Simulation summary

r²SCAN run on non-crystalline Hf₀.₇₅Zn₀.₂₅O₁.₇₅ (remark: a learned potential made the glass) finished: static dielectric constant = 18.5
r²SCAN run on non-crystalline Si-H (44 at.% H, balance Si, density 1.948 g/cm³) (remark: a learned potential made the glass) finished: static dielectric constant = 10.491
r²SCAN run on non-crystalline Ti₀.₆₆La₀.₃₄O₁.₈₃ (remark: a learned potential made the glass) finished: static dielectric constant = 26.706
r²SCAN run on non-crystalline Si₀.₈₁Ba₀.₁₉O₁.₈₁ (remark: a learned potential made the glass) finished: static dielectric constant = 5.797
r²SCAN run on non-crystalline Si₀.₈₆P₀.₁₄O₂.₀₇ (remark: a learned potential made the glass) finished: static dielectric constant = 3.925
r²SCAN run on non-crystalline Si₀.₅₄Mg₀.₂₆Ti₀.₂O₁.₇₄ (remark: a learned potential made the glass) finished: static dielectric constant = 7.879